Within r2SCAN+rVV10, RbLi2SeCl in I4mm, #107 is found to have an electron effective mass in the ab plane of 0.42 m_0 and an electron m* (∥ c) of 0.43 m_0.
Na4PbSi2Se6 in C2, #5 was studied in r2SCAN+rVV10, where its electron effective mass along a equals 0.42 m_0, its electron m* (∥ b) equals 0.47 m_0 and its conduction-band effective mass normal to the (001) plane equals 1.8 m_0.
Rb3MnO3 in P21/c, #14 was studied in r2SCAN+U, where its conduction-band effective mass 10° off the bc-plane normal equals 2.3 m_0, its me* at 10° from c equals 3.6 m_0 and its electron m* (∥ b) equals 6.7 m_0.
Within r²SCAN, LiPaPN in P4/nmm, #129 is found to have an electron effective mass in the ab plane of 0.54 m_0 and an electron m* (∥ c) of 25 m_0.
Within r²SCAN, Ca3GaN3 in Cmce, #64 is found to have an electron m* (∥ c) of 0.67 m_0, an electron m* (∥ b) of 0.90 m_0 and an electron effective mass along a of 5.4 m_0.
Ag2CdSiTe2Se2 in C2, #5 was studied in r2SCAN+rVV10, where its electron effective mass along a direction 5° from the reciprocal axis c* equals 0.12 m_0, its electron m* (∥ b) equals 0.12 m_0 and its me* (5° from [100]) equals 0.14 m_0.
CsTmMnBr6 in P312, #149 was studied in r2SCAN+U+rVV10, where its electron effective mass in the ab plane equals 3.0 m_0 and its electron m* (∥ c) equals 11 m_0.
Na3Cr3TiO8 in R-3m, #166 was studied in r2SCAN+U, where its electron effective mass in the ab plane equals 3.9 m_0 and its electron m* (∥ c) equals 22 m_0.
cuprorivaite (CaCuSi4O10) was studied in r²SCAN, where its electron effective mass in the ab plane equals 39 m_0.
Within r2SCAN+U, Ca5Co2Sc2O12 in C2 is found to have a conduction-band effective mass along the bc-plane normal of 5.3 m_0, an electron m* (∥ b) of 6.8 m_0 and an electron m* (∥ c) of 37 m_0.
Within r²SCAN, MgZn4S5 in P3m1, #156 is found to have an electron effective mass in the ab plane of 0.22 m_0 and an electron m* (∥ c) of 0.23 m_0.
Na2CuFeF7 in Cc, #9 was studied in r2SCAN+U, where its electron effective mass at 5° from [101] equals 48 m_0.
Within r2SCAN+rVV10, Rb2LaYSe4 in P2/m, #10 is found to have an electron m* (∥ b) of 0.57 m_0, a me* (3° from [100]) of 0.58 m_0 and an electron effective mass along a direction 3° from the reciprocal axis c* of 0.77 m_0.
Sr2Al2GeO7 in P21, #4 was studied in r²SCAN, where its electron m* (∥ b) equals 0.44 m_0, its me* at 10° from c equals 0.45 m_0 and its conduction-band effective mass 10° off the bc-plane normal equals 0.47 m_0.
RbMgUCl6 in P-31c, #163 was studied in r2SCAN+U, where its electron effective mass in the ab plane equals 7.6 m_0.
Within r²SCAN, MgAl6O10 in Cm, #8 is found to have an electron effective mass along a of 0.41 m_0, an electron m* (∥ b) of 0.42 m_0 and a conduction-band effective mass normal to the (001) plane of 17 m_0.
SrHgBe2F8 in C2/m, #12 was studied in r²SCAN, where its conduction-band effective mass along the bc-plane normal equals 0.96 m_0, its electron m* (∥ b) equals 1.0 m_0 and its electron m* (∥ c) equals 1.7 m_0.
CuAlGeTe4 in I-4, #82 was studied in r2SCAN+rVV10, where its electron effective mass in the ab plane equals 0.49 m_0 and its electron m* (∥ c) equals 0.33 m_0.
C9H18N4O2 in P-1, #2 was studied in r2SCAN+rVV10, where its electron effective mass at 7° from [1−10] equals 2.6 m_0, its electron effective mass at 18° from [110] equals 4.5 m_0 and its me* at 8° from c equals 17 m_0.
Na4IrO5 in I4, #79 was studied in r²SCAN, where its electron m* (∥ c) equals 0.29 m_0.
Na3NdEr2Te6 in C2/m, #12 was studied in r2SCAN+rVV10, where its electron effective mass along a equals 0.40 m_0, its electron m* (∥ b) equals 0.40 m_0 and its conduction-band effective mass normal to the (001) plane equals 0.62 m_0.
Within r2SCAN+rVV10, K2SeI2Br4 in I4/m is found to have an electron effective mass in the ab plane of 0.73 m_0 and an electron m* (∥ c) of 0.36 m_0.
Rb2LiSbS4 in Fddd, #70 was studied in r2SCAN+rVV10, where its electron m* (∥ b) equals 0.48 m_0, its electron effective mass along a equals 0.55 m_0 and its electron m* (∥ c) equals 1.1 m_0.
Within r²SCAN, Ba3GaO4F in I4/mcm is found to have an electron effective mass in the ab plane of 1.1 m_0 and an electron m* (∥ c) of 0.68 m_0.
Within r2SCAN+rVV10, C18H10F12I2N2 in P-1 is found to have an electron effective mass at 14° from [1−10] of 2.0 m_0 and an electron effective mass at 16° from [110] of 9.8 m_0.
Within r²SCAN, Nd2TiO5 in Pnma, #62 is found to have an electron m* (∥ b) of 1.7 m_0 and an electron m* (∥ c) of 2.0 m_0.
Within r2SCAN+rVV10, C3H11N6O3PS2 in P-1, #2 is found to have a me* (4° from [100]) of 8.1 m_0 and an electron effective mass at 17° from [01−1] of 35 m_0.
Within r2SCAN+rVV10, Rb2Ag2NpS4 in C2/m, #12 is found to have an electron m* (∥ b) of 4.7 m_0, a conduction-band effective mass 7° off the bc-plane normal of 8.5 m_0 and a me* at 7° from c of 27 m_0.
Rb2HfI4Br2 in I4/mmm, #139 was studied in r2SCAN+rVV10, where its electron effective mass in the ab plane equals 0.77 m_0.
Within r²SCAN, NaAcOSe in P4/nmm is found to have an electron effective mass in the ab plane of 0.26 m_0 and an electron m* (∥ c) of 0.33 m_0.
CsKS3 in Cmc21, #36 was studied in r2SCAN+rVV10, where its electron effective mass along a equals 0.41 m_0, its electron m* (∥ c) equals 0.78 m_0 and its electron m* (∥ b) equals 3.5 m_0.
CaTi(PO4)2 in C2/c, #15 was studied in r²SCAN, where its electron m* (∥ b) equals 1.7 m_0 and its conduction-band effective mass 13° off the bc-plane normal equals 40 m_0.